Simulation summary

Crystal, Space group, Theory, Remark, Maximum zone-center phonon frequency (no LO-TO splitting) [cm^-1]
Cd3Sn2Te5, "R-3m, #166", PET-OMat-S (machine-learned potential), without LO-TO splitting, 129